Calculations on EuMgAl₃ (I-4m2) with HISS (remark: another spin order may be lower) yield a total magnetic moment per formula unit of 7.13 μB. Calculations on BeCN₂ (Pmc2₁) with r2SCAN+rVV10 yield a magnetic moment of 0.00 μB/formula unit. Calculations on CaGd₂O₄ (Fd-3m) with PBE+U (remark: other calculations of this phase find no net moment) yield a M_tot of 14.0 μB per formula unit. Calculations on MgPt (P4/mmm) with DFT-r2SCAN yield a magnetic moment per formula unit of 0.00 μB. With r2SCAN+rVV10, we obtain for BaCoS₂O₈ (C2/m) (remark: other calculations of this phase find no net moment) a total magnetic moment of 3.0 μB/formula unit. With r2SCAN+rVV10, we obtain for Yb(OH)₂Cl (Pnma) a net magnetic moment per f.u. of 0.00 Bohr magnetons. Calculations on Ta₂MoO₆ (C2/m) with DFT-r2SCAN (remark: other calculations of this phase find no net moment) yield a net moment per formula unit of 3.40 μB. With BEEF-vdW, we obtain for Co5Cu2 (Immm) (remark: another spin order may be lower) a net magnetic moment of 8.14 μB/formula unit. With DFT-r2SCAN, we obtain for BaCu₂F₇ (C2/c) a net moment of 0.00 μB/formula unit. Calculations on W₃ReS₈ (P-6m2) with PBE+D3(BJ) yield a total spin moment of 0.42 μB per formula unit. With DFT-r2SCAN, we obtain for SrCoN (Cmcm) a magnetic moment of 0.00 μB/formula unit. With DFT-r2SCAN, we obtain for Mn₂BiTe (P-6m2) a total magnetic moment of 0.00 μB/formula unit. Calculations on KNiZrF₇ (Cmcm) with PBE+U yield a total spin moment of 2.0 μB/formula unit. With r2SCAN+rVV10, we obtain for CoNi₃Al₃ (Imm2) (remark: another spin order may be lower) a net magnetic moment of 1.56 μB/formula unit. With DFT-PBE, we obtain for HfMn₆Ge₆ (P6/mmm) (remark: other calculations of this phase find no net moment) a magnetic moment per formula unit of 12.03 μB. With DFT-r2SCAN, we obtain for CuZnFe₄O₈ (R3m) (remark: the magnetic order is undecided) a total spin moment of 11.00 μB per formula unit. With DFT-r2SCAN, we obtain for Mn₄Al₃ (C2/m) a total spin moment of 0.00 μB/formula unit. Calculations on La₄C₉ (R3c) with DFT-r2SCAN yield a magnetic moment of 0.00 μB per formula unit. Calculations on K₂WO₄ (C2/m) with r2SCAN+U yield a magnetic moment per formula unit of 0.00 μB. Calculations on LiCoP₃O₉ (P1) with r2SCAN+U (remark: the magnetic order is undecided) yield a magnetic moment of 3.00 μB per formula unit. Calculations on Y₃Ni₂IrAl₃ (P-62m) with DFT-r2SCAN yield a magnetic moment of 0.00 μB/formula unit. With DFT-r2SCAN, we obtain for Y₂Co₃Al₉ (Cmcm) a net magnetic moment of 0.00 μB/formula unit. With DFT-r2SCAN, we obtain for Cs2MnI5Br (I4mm) (remark: another spin order may be lower) a magnetic moment per formula unit of 3.06 μB. Calculations on Li2PbSnBi5Sb (R3m) with r2SCAN+rVV10 yield a net magnetic moment of 0.00 μB per formula unit. Calculations on MnGe₂ (I4/mcm) with DFT (LDA) yield a total spin moment of 0.00 μB/formula unit. With DD-RSH-CAM, we obtain for NaMnCl3 (R-3) (remark: other calculations of this phase find no net moment) a magnetic moment of 5.0 μB per formula unit. Calculations on Ta3Nb2IrB2 (Amm2) with DFT-r2SCAN yield a net moment of 0.00 μB/formula unit. Calculations on Sc2VC2N (P63/mmc) with DFT-r2SCAN yield a net magnetic moment of 0.00 μB/formula unit. Calculations on YNiAs (P-6m2) with DFT-r2SCAN yield a total magnetic moment of 0.00 μB/formula unit. Calculations on Fr₂EuCl₄ (I4/mmm) with r2SCAN+rVV10 yield a net moment of 7.0 μB/formula unit. With DFT-r2SCAN, we obtain for Pm6BiO12 (R-3) (remark: 4f moments left out) a M_tot of 1.00 μB per formula unit. Calculations on CoRhAl₆ (R3m) with DFT-r2SCAN (remark: another spin order may be lower) yield a net magnetic moment of 1.52 μB per formula unit.